When YSc₃Ga₂N₆ in P2/m is calculated with SevenNet-0+D3(BJ) (machine-learned potential), the cell volume (Z = 1) is 136.6 Å³.